Calculated properties

ZrPN3 (C2/c), at 600 K by DFT (r2SCAN) => cubic forces at classical thermal displacements percent of harmonic 17, four phonon percent of heat carrying phonons scattering 11, tunnelling percent of conductivity 18
wolframite-type NiMoO4 (P2/c), elements: metals by r2SCAN+U => energy of the cheapest swap of two unlike atoms 3.59 eV
rhenium trioxide fluoride (P2/c) by r2SCAN and r2SCAN+rVV10 => static dielectric constant 6.8
barium iron fluoride (BaFeF6) (I4/mmm) by r2SCAN+U => energy above hull 95 meV/atom, density 2.95 g/cm³
Rh5Be6Zn intermetallic (Immm) by DFT (r2SCAN) => states at the Fermi level 0.23 per eV per atom
La(OH)2I (P21/m) by DFT (r2SCAN) => hole mass (along a) 0.74 m_e, hole mass (along b) 1.3 m_e, hole mass (normal to the ab plane) 17 m_e
Mg14ZnCoO16 (P4/mmm) by r2SCAN+U shifted to the HSE06 gap => onset of direct absorption at 1 per μm 5.77 eV, theoretical onset above band gap 1.10 eV, onset of direct absorption at 10 per μm 6.19 eV, direct absorption at 589 nm 0.00 per μm, efficiency of an ideal solar cell 0.5 μm thick by direct absorption 0.0 %
carborundum (Imm2), (010) biaxial strain, ε = +0.75% by GFN1-xTB (tight binding) => theoretical smallest direct gap 1.888 eV [observed: unstrained SiC (3C, F-43m): smallest direct gap 6.0 eV (298 K)]
Ca3Fe3SbSi2O14 (P321), (10-10) slab, outermost layer O, subsurface Ca, from the bulk band edges by hybrid DFT (HSE06) => surface ionization energy 8.47 eV
NbIr2Al intermetallic (Fm-3m) by DFT-LDA => lowest optical phonon at the zone centre (negative if imaginary) -123.7 cm⁻¹
CuVO3F (P-1) by DFT (r2SCAN) => volume 10.9 Å³ per atom
La2Pd2PAsO2 (P4mm), Sn substituting for As (Sn(As)), site fraction 1/4 by hybrid DFT (HSE06) => density of states within about 0.4 eV of the Fermi level 0.234 states/eV per atom